First-principles data

scandium oxide Sc<sub>8</sub>O<sub>7</sub> in P2/c; DFT-r2SCAN; volume of the unit cell: 358.5 Å³; number of formula units Z: 2; volume per atom: 11.95 Å³
strontium copper oxide SrCu<sub>2</sub>O<sub>3</sub> in Cmmm; DFT-PBEsol; volume of the unit cell: 156.1 Å³; number of atoms in the cell: 12
aluminum orthophosphate in I-4; DFT-PBEsol; volume of the unit cell: 188.8 Å³; number of formula units Z: 2
FeRh2Ga3 in P4/mmm; PET-OMat-S (machine-learned potential); volume of the unit cell (Z = 1): 79.88 Å³
magnesium tin oxide MgSnO<sub>2</sub> in P3m1; DFT-PBEsol; volume of the unit cell: 60.69 Å³; number of atoms in the cell: 4; volume per atom: 15.17 Å³
Yb-Ga-Al compound YbGaAl in P6<sub>3</sub>/mmc; DFT-r2SCAN; volume of the unit cell (Z = 2): 122.2 Å³
wurtzite indium(III) arsenide; PET-MAD-S 1.6 (machine-learned potential); volume of the unit cell: 113.7 Å³; number of formula units Z: 2
hafnium monohydride in P-3m1; DFT-r2SCAN; volume of the unit cell: 49.08 Å³; number of atoms in the cell: 4
Au-Hg-Sn compound Au<sub>12</sub>HgSn<sub>6</sub> in R-3; r2SCAN+rVV10; volume of the unit cell (hexagonal axes): 1236 Å³; number of formula units Z: 3; volume per atom: 21.68 Å³
Heusler CuAuZn2 in Fm-3m; PET-OMAD-S (machine-learned potential); volume of the unit cell (Z = 4): 222.5 Å³
RbAg<sub>2</sub>VSe<sub>3</sub>S in C2; DFT-r2SCAN; volume of the unit cell (Z = 4): 880.6 Å³
CAS2 in P-3c1; DFT-r2SCAN; volume of the unit cell: 333.1 Å³; number of atoms in the cell: 26
yttrium gallium aluminum nitride YGaAl<sub>4</sub>N<sub>6</sub> in Cm; DFT-PBE; volume of the unit cell: 286.7 Å³; number of atoms in the cell: 24
Cs<sub>2</sub>SrCaI<sub>2</sub>Br<sub>4</sub> in I4/mmm; vdW-DF-cx; volume of the unit cell: 816.5 Å³; number of formula units Z: 2
BaSc4Au3Ge in P4/nmm; DFT-r2SCAN; volume of the unit cell: 419.4 Å³; number of atoms in the cell: 18
CaO<sub>6</sub>Br<sub>2</sub> in C2/c; DFT-r2SCAN; volume of the unit cell: 544.3 Å³; number of atoms in the cell: 36; volume per atom: 15.12 Å³
Zr-Rh-Ni compound ZrRh<sub>2</sub>Ni in P4/mmm; AM05; volume of the unit cell: 56.49 Å³; number of formula units Z: 1; volume per atom: 14.12 Å³
lithium copper sulfide LiCuS<sub>2</sub> in Pnnm; vdW-DF2; volume of the unit cell (8 atoms): 147.1 Å³
indium aluminum phosphide In<sub>3</sub>Al<sub>2</sub>P<sub>5</sub> in Imm2; DFT-HSE06; volume of the unit cell: 469.0 Å³; number of formula units Z: 2
Ba<sub>2</sub>N<sub>2</sub>F in C2/c; PET-MAD-S 1.6 (machine-learned potential); volume of the unit cell (Z = 4): 428.0 Å³
bismuth(V) fluoride in I4/m; PET-OMat-S+D3(BJ) (machine-learned potential); volume of the unit cell (Z = 2): 188.1 Å³; volume per atom: 15.67 Å³
trigonal Na<sub>3</sub>InCl<sub>6</sub>; r2SCAN+D4; volume of the unit cell (Z = 2): 503.5 Å³
Ni-Ag-Cu compound Ni<sub>3</sub>Ag<sub>2</sub>Cu<sub>2</sub> in C2/m; DFT-r2SCAN (remark: doubtful); volume of the unit cell: 177.5 Å³; number of formula units Z: 2; volume per atom: 12.68 Å³
Ca-Pd-Cu compound Ca<sub>4</sub>Pd<sub>3</sub>Cu in Pmm2; DFT-r2SCAN; volume of the unit cell (8 atoms): 186.9 Å³